HoPtAs (P6₃/mmc) by r2SCAN => CIELAB lightness L* 71, a* 2, b* (CIELAB color) 2, chroma (C*ab) 3
Ca₃Zn₄P₂ (P6̄2m) by r2SCAN => CIELAB lightness L* 76, a* 7, b* (CIELAB color) 1, chroma (C*ab) 7